Li3Y2AsP2 [R3m] by DFT (r2SCAN) -> volume of the unit cell (hexagonal axes) 438.0 Å³, number of atoms in the cell 24
Y2Cu3Al [R-3m] by optPBE-vdW -> cell volume V (hexagonal axes) 325.1 Å³, number of formula units Z 3